Calculated properties

Task: estimate the r²SCAN result for Tb2O2S in P-3m1.
Answer: shear modulus 70.8 GPa, modulus of elasticity in tension 180 GPa, Poisson's ratio σ 0.27, crystal density 7.61 g/cc, bulk modulus 129 GPa and universal anisotropy index A^U 0.11
In experiments on Tb2O2S (P-3m1), the density is 7.66 g/cm³ (hexagonal).

Q: What does r2SCAN+rVV10 give for trigonal La3As2Te in P-3m1?
A: The volume-normalised absorption cross-section of a small spherical particle in water over 400–700 nm is 7.9 μm²/μm³ and the volume-normalised absorption cross-section of a small spherical particle in water over 700–1350 nm is 12 μm²/μm³.

Q: What does r2SCAN+rVV10 give for rhombohedral CdIn4Sb4Se in R3m?
A: The net spin moment is 0.00 μB/atom.

Task: estimate the LDA result for trigonal Ga2Al4Sb5P in P3m1.
Answer: V/N 26.7 Å3/atom

Q: What does r²SCAN give for trigonal Na3Al(BO3)2 in P-3m1?
A: The average QTAIM charge of Na is 0.88 e, the average QTAIM charge of Al is 2.62 e, the average QTAIM charge of B is 2.41 e and the average QTAIM charge of O is -1.68 e.

Task: estimate the SCAN result for trigonal TaW3Se7Te in P3m1 (remark: doubtful: it includes the strain energy of another functional's geometry).
Answer: ΔEf -0.52 eV atom⁻¹

Task: estimate the r²SCAN result for tetragonal ThPtSi in I4_1md.
Answer: ρλ along the worst axis 30.1 ×10⁻¹⁶ Ω m²

Q: What does r²SCAN give for monoclinic AgMg(SeO3)2 in C2/m?
A: The distance to the convex hull is 83 meV atom⁻¹, the E_coh is 3.79 eV atom⁻¹ and the crystal density is 4.38 g/cc.

Q: What does r2SCAN shifted to the HSE06 gap give for SrCaB2O5 in Pbca?
A: The zero-frequency electronic refractive index is 1.65, the high-frequency dielectric constant ε∞ is 2.72, the refractive index n (λ = 589 nm) is 1.66, the optical birefringence (λ → ∞) is 0.032, the birefringence (λ = 589 nm) is 0.033 and the Abbe no. is 66.

Q: What does r²SCAN give for tetragonal CsCu2Se2 in I4/mmm?
A: The ΔEf is -0.66 eV atom⁻¹.

Q: What does r2SCAN+rVV10 give for trigonal Se in P3121?
A: The average Bader volume of Se is 26.9 Å³.

Q: What does r²SCAN give for Mg2Au9Zn in P4/mmm?
A: The density of states at the Fermi energy including spin-orbit interaction is 0.31 per eV per atom.